We ran DFT (r2SCAN) on ScHfCu6 (space group Pmm2) and found that its ħω_p is 4.23 eV, its √⟨v_F²⟩ is 4.72 ×10⁵ m/s, its ρ·λ is 14.0 ×10⁻¹⁶ Ω m², its lowest plasma frequency ω_p is 3.80 eV, its Drude plasma energy (maximum over directions) is 4.87 eV and its resistivity scaling figure of merit ρλ for the best axis is 10.8 ×10⁻¹⁶ Ω m².

We ran DFT (r2SCAN) on La2Ga5Al (space group Amm2) and found that its ħω_p is 3.64 eV, its √⟨v_F²⟩ is 5.96 ×10⁵ m/s, its ρ·λ is 23.8 ×10⁻¹⁶ Ω m², its lowest plasma frequency ω_p is 2.78 eV, its Drude plasma energy (maximum over directions) is 4.88 eV and its resistivity scaling figure of merit ρλ for the best axis is 13.9 ×10⁻¹⁶ Ω m².

When Co2Rh3Pt3 (space group Pmmm) is calculated with DFT (r2SCAN), the ħω_p is 6.12 eV, the √⟨v_F²⟩ is 4.76 ×10⁵ m/s, the ρ·λ is 6.97 ×10⁻¹⁶ Ω m², the lowest plasma frequency ω_p is 5.91 eV, the Drude plasma energy (maximum over directions) is 6.47 eV and the resistivity scaling figure of merit ρλ for the best axis is 6.45 ×10⁻¹⁶ Ω m².

We ran DFT (r2SCAN) on Mn3B2 (space group P4/mbm) and found that its ħω_p is 3.49 eV, its √⟨v_F²⟩ is 2.65 ×10⁵ m/s, its ρ·λ is 12.1 ×10⁻¹⁶ Ω m², its lowest plasma frequency ω_p is 3.28 eV, its Drude plasma energy (maximum over directions) is 3.87 eV and its resistivity scaling figure of merit ρλ for the best axis is 10.3 ×10⁻¹⁶ Ω m².

When Sr3Ag2Sn (space group Cmmm) is calculated with DFT (r2SCAN), the ħω_p is 3.72 eV, the √⟨v_F²⟩ is 6.89 ×10⁵ m/s, the ρ·λ is 26.1 ×10⁻¹⁶ Ω m², the lowest plasma frequency ω_p is 2.78 eV, the Drude plasma energy (maximum over directions) is 5.07 eV and the resistivity scaling figure of merit ρλ for the best axis is 14.8 ×10⁻¹⁶ Ω m².

We ran DFT (r2SCAN) on FeNi4Cu2 (space group C2/m) and found that its ħω_p is 5.76 eV, its √⟨v_F²⟩ is 4.03 ×10⁵ m/s, its ρ·λ is 8.54 ×10⁻¹⁶ Ω m², its lowest plasma frequency ω_p is 5.61 eV, its Drude plasma energy (maximum over directions) is 5.95 eV and its resistivity scaling figure of merit ρλ for the best axis is 7.61 ×10⁻¹⁶ Ω m².

When V2Pd8Au (space group C2/m) is calculated with DFT (r2SCAN), the ħω_p is 2.31 eV, the √⟨v_F²⟩ is 2.04 ×10⁵ m/s, the ρ·λ is 20.9 ×10⁻¹⁶ Ω m², the lowest plasma frequency ω_p is 2.18 eV, the Drude plasma energy (maximum over directions) is 2.43 eV and the resistivity scaling figure of merit ρλ for the best axis is 19.4 ×10⁻¹⁶ Ω m².

We ran DFT (r2SCAN) on Y3Mg3Pd2Pt (space group P-62m) and found that its ħω_p is 3.31 eV, its √⟨v_F²⟩ is 3.37 ×10⁵ m/s, its ρ·λ is 17.0 ×10⁻¹⁶ Ω m², its lowest plasma frequency ω_p is 2.68 eV, its Drude plasma energy (maximum over directions) is 4.31 eV and its resistivity scaling figure of merit ρλ for the best axis is 10.0 ×10⁻¹⁶ Ω m².